DFT results

Calculations on Ga7P4As3 [R3m] with PET-OMAD-S (machine-learned potential) yield a unit cell volume (hexagonal axes, Z = 3) of 889.7 Å³. With PBEsol, we obtain for orthorhombic Hf2TaMoGe2 [No. 26] a unit cell volume (Z = 2) of 207.3 Å³ and a volume per atom of 17.27 Å³. Calculations on tetragonal LaIrInGe2 [No. 129] with r2SCAN yield a unit cell volume of 215.2 Å³, a number of formula units Z of 2 and a volume per atom of 21.52 Å³. Calculations on rhombohedral MgLa2SnO6 [No. 148] with r2SCAN yield a unit cell volume (hexagonal axes, Z = 3) of 386.5 Å³.